compound, space group, method, result
tetragonal Ca₂PbP₂, P4̄m2, PBE, unit cell volume 134.5 Å³; number of formula units Z 1
Li2V2O5, C2/m, r2SCAN, unit cell volume 340.2 Å³; number of atoms in the cell 36
monoclinic Ag₂BrI₃, Pm, rVV10, unit cell volume 198.3 Å³; number of formula units Z 1
triclinic KMnZr₂F₁₁, P1̄, PBE+U, volume of the conventional unit cell 240.6 Å³; number of atoms in the cell 15
tetragonal CoNiCu₂, I4̄m2, MACE-MPA-0 (machine-learned potential), unit cell volume (Z = 2) 91.39 Å³; volume per atom 11.42 Å³
SrAg2Te2, I4/mmm, MACE-MPA-0 (machine-learned potential), unit cell volume (10 atoms) 286.7 Å³; volume per atom 28.67 Å³
SrBi2Ta2O9, I4/mmm, PET-OMAD-S (machine-learned potential), conventional cell volume (Z = 2) 373.3 Å³
CsSbS2, R-3m, MACE-MPA-0 (machine-learned potential), "unit-cell volume (hexagonal axes, Z = 3) 364.7 Å³"
As8S3, R-3m, r2SCAN+rVV10, "unit cell volume (hexagonal axes, Z = 3) 721.4 Å³"
RuPd3GeSi3, R3, MACE-MPA-0 (machine-learned potential), "unit cell volume (hexagonal axes, 24 atoms) 336.7 Å³; volume per atom 14.03 Å³"
rhombohedral La₄RhAu₂In, R3̄m, r2SCAN, "volume of the unit cell (hexagonal axes, Z = 3) 640.0 Å³"
tetragonal BaTiNiAs₂, I4̄m2, r2SCAN, unit cell volume (10 atoms) 217.7 Å³